Calculated properties

4H-S₂Sn was studied in r²SCAN+rVV10, where its one-dimensional rms displacement of Sn atoms at 0 K equals 0.039 Å and its one-dimensional rms displacement of S atoms at 0 K equals 0.051 Å. Ba₃O₉VZr₂ (C2/m, No. 12) was studied in r²SCAN+U, where its one-dimensional rms displacement of Ba atoms at 0 K equals 0.035 Å, its one-dimensional rms displacement of Zr atoms at 0 K equals 0.031 Å, its one-dimensional rms displacement of V atoms at 0 K equals 0.037 Å and its one-dimensional rms displacement of O atoms at 0 K equals 0.059 Å. CuGeRhS₄ (Imma, No. 74) was studied in r2SCAN meta-GGA, where its one-dimensional rms displacement of Cu atoms at 0 K equals 0.048 Å, its one-dimensional rms displacement of Rh atoms at 0 K equals 0.031 Å, its one-dimensional rms displacement of Ge atoms at 0 K equals 0.040 Å and its one-dimensional rms displacement of S atoms at 0 K equals 0.045 Å. FeMg₂O₄ (Cmmm, No. 65) was studied in r²SCAN+U, where its one-dimensional rms displacement of Mg atoms at 0 K equals 0.049 Å, its one-dimensional rms displacement of Fe atoms at 0 K equals 0.033 Å and its one-dimensional rms displacement of O atoms at 0 K equals 0.050 Å.